According to r2SCAN+U shifted to the HSE06 gap, tetragonal Tl3V2F7 [I4/mmm] has an index of refraction at 589 nm for light polarized perpendicular to the c-axis of 1.92 and a RI at 589 nm (along c) of 1.96. At the r2SCAN+rVV10 level, non-crystalline In-Ge-Hf-O (cation ratio In:Ge:Hf = 65:22:13) (remark: a learned potential made the glass; this method failed its lab check; its conductivities tend to be low) shows a κ_AF(600 K) of 0.836 W/m·K. According to DFT-HSE06, a V_{Zr} center in orthorhombic Zr3N4 [Pnma] (4c lattice site at (0.23, 0.25, 0.85) in reduced coordinates) has a (4−/2+) charge transition level above the VBM of 0.80 eV and a (4−/2+) charge transition level below the CBM of 1.19 eV. At the r2SCAN+rVV10 level, monoclinic Ba14Cu2In4N7 [P2/m] shows a plasma frequency ω_p of 0.38 eV, a root-mean-square Fermi velocity of 1.03 ×10⁵ m/s, a product of resistivity and mean free path of 386 ×10⁻¹⁶ Ω m², a minimum plasma energy ħω_p of 0.21 eV, a ħω_p (max) of 0.54 eV and a best-axis ρλ of 205 ×10⁻¹⁶ Ω m². According to DFT-r2SCAN, eta-AuSn4 [Ccce] ((001)-plane biaxial strain: +2%, cell clamped out of plane) has a near-Fermi-level density of states (DOS, window half-width ≈ 0.2 eV) of 0.441 states/eV per atom, a strain energy per atom of 8.376 meV atom⁻¹ and an average in-plane stress (tensile positive) of 2.391 GPa. According to r2SCAN+rVV10, BiITe on HgI2 has an interlayer adhesion energy of 9.21 meV/Å^2, an interlayer distance d of 3.70 Å and an interface dipole barrier of -0.0325 eV. According to DFT-HSE06, C19H10O3 [P-1] has a calculated band gap E_g of 2.55 eV. According to r2SCAN+rVV10, tetragonal Cs2TlVSe4 [I-42m] has a DOS-weighted average of E − E_VBM over occupied V 3d states of -1.55 eV, a number of 4p electrons per selenium atom in filled states of 4.7 and a DOS-weighted average of E − E_VBM over occupied Se 4p states of -1.32 eV. At the DFT-r2SCAN level, cubic FrCrN2 [Fd-3m] shows an average spin moment m_s per Cr site including the moments it induces of 1 Bohr magnetons. According to r2SCAN+rVV10, K2AuH [Cmcm] has an electron effective mass along the a axis of 0.23 m0, an electron effective mass along [001] of 0.63 m0 and a conduction-band effective mass along b of 33 m0. At the DFT-r2SCAN level, orthorhombic CaAuSn [Imm2] shows a plasma energy ħω_p along a of 3.4 eV, a plasma frequency along the b axis of 3.8 eV and an ω_p (E ∥ c) of 3.2 eV. According to rVV10, rhombohedral Ge2Sc2S2Te3 [R3m] has a calculated band gap E_g of 0.57 eV. At the r2SCAN with spin–orbit coupling level, cubic FeSe2 [Pa-3] (remark: The undoped crystal's own electrons and holes change the coefficient by 10 μV/K or more up to 10¹⁸ per cm³ at 300 K, up to 10²⁰ at 600 K and up to 10²¹ at 900 K, and the second set's often at heavier doping and lower temperature too. Those values, of which some even have their sign reversed, hang on the gap, and on giving electrons and holes the same relaxation time. r2SCAN usually makes a gap too narrow. HSE06 gives these bands a gap of 1.55 eV; The holes are so heavy that they may hop rather than move in bands, which the calculation assumes) shows an intrinsic carrier density at 300 K of 1.6e+16 cm^-3, an intrinsic carrier density at 600 K of 3.8e+18 cm^-3 and an intrinsic carrier density at 900 K of 2.8e+19 cm^-3. At the DFT-r2SCAN level, monoclinic NaGeAsO5 [C2/c] shows a conduction-band effective mass normal to the (001) plane of 0.37 m0, a conduction-band effective mass along b of 0.38 m0 and an electron effective mass along the a axis of 0.44 m0. At the DFT-r2SCAN level, LaInO3 [P21/m] shows a mean atoms-in-molecules (AIM) charge on La of 2.17 e, a mean atoms-in-molecules (AIM) charge on In of 1.87 e and a mean atoms-in-molecules (AIM) charge on O of -1.35 e. According to DFT-PBEsol, Mg2Hg2SSe3 [P3m1] (on the lattice of Cd2Hg2SSe3) has a wavenumber of the lowest-lying optical phonon at the Brillouin zone centre (negative if imaginary) of 21.64 cm-1. According to r2SCAN+U+rVV10, monoclinic Mn5SnO12 [C2/m] has a largest phonon frequency in the Brillouin zone of 676 cm-1, a frequency of the highest longitudinal optical (LO) mode at the Γ point of 672 cm-1, a phonon band centre of 431 cm-1, a Θ_D from the first moment of the phonon DOS of 826 K and a vibrational zero-point energy of 80.1 meV atom⁻¹. According to r2SCAN+rVV10, two-layer GaSnTe (remark: this method failed a lab check: work of separation) has a work of separation of 0.241 J/m². According to DFT-r2SCAN, monoclinic Sr6ZnIr2O12 [C2/m] has an energy above the ground-state hull of 4 meV atom⁻¹, an atomisation energy per atom of 5.16 eV/atom, a mass density of 6.63 g/cm³ and a formation enthalpy with spin-orbit coupling of -2.286 eV/atom. According to DFT-r2SCAN, Ag4Au2In [C2/m] has an imaginary dielectric function ε_2 (interband only) at 3 eV of 4.9 and an imaginary dielectric function ε_2 (interband only) at 5 eV of 3.7. According to r2SCAN+rVV10 with HSE06 band edges, Pr on Ga's site in GaAl3Sb4 [P-43m] (in the growth that favours it most) has a formation energy (E_F = E_g/2) of 2.52 eV. At the r2SCAN+D3(BJ) level, a sheet of Po3Bi2 (two layers, parallel, Po over Po) shows an adhesion energy between the two layers of 0.230 J/m². At the r2SCAN+U level, orthorhombic Mg14NiAlO16 [Pmmm] shows a single-crystal elastic constant C11 of 318 GPa, a single-crystal elastic constant C12 of 104 GPa, a single-crystal elastic constant C13 of 97.2 GPa, a single-crystal elastic constant C22 of 315 GPa, a single-crystal elastic constant C23 of 100 GPa and a single-crystal elastic constant C33 of 281 GPa. At the r2SCAN+rVV10 level, Na2AuBi [Cmcm] shows an unsigned quadrupole coupling constant (QCC) of Bi of 393 MHz and a highest ν_NQR(Bi) of 63.4 MHz. At the DFT-r2SCAN level, 8H-ZnS [P63mc] shows an orientation-averaged linear CTE (1000 K) of 8.2 ppm/K and an orientation-averaged linear CTE (1300 K) of 8.3 ppm/K. At the DFT-HSE06 level, trigonal Th2N2Se [P-3m1] shows a calculated direct gap E_g,dir of 2.458 eV. At the DFT-r2SCAN level, monoclinic TiNb [P21/m] shows a D(E_F) of 1.19 per eV per atom. At the r2SCAN+rVV10 with HSE06 band edges level, a film of Nb5Se4 (110) [I4/m] on BiVO4 (11-1) [C2/c] (remark: this method failed a lab check: a barrier's change between two metals on one substrate) shows a Schottky barrier to the valence band of 2.50 eV. According to DFT-r2SCAN, orthorhombic CaLa2O4 [Pnma] has an electron effective mass along [001] of 0.94 m0, an electron effective mass along the a axis of 1.3 m0 and a conduction-band effective mass along b of 2.2 m0. At the DFT-r2SCAN level, monoclinic CaAlSiN3 [P21] shows a refractive index n for polarisation along θ = 89° from z, φ = 0° from x of 2.076, a refractive index n_b (E ∥ b) of 2.093 and a refractive index n for polarisation along θ = 1° from z, φ = 180° from x of 2.121. At the r2SCAN+rVV10 level, trigonal CsAu3Se2 [P-3m1] shows a constant-volume specific heat capacity at 298 K of 0.165 J/g·K. At the DFT-r2SCAN level, monoclinic Zr2Mn4Al3C3 [C2/c] shows a mean atoms-in-molecules (AIM) charge on Zr of 1.65 e, a mean atoms-in-molecules (AIM) charge on Mn of 0.38 e, a mean atoms-in-molecules (AIM) charge on Al of -0.03 e and a mean atoms-in-molecules (AIM) charge on C of -1.58 e.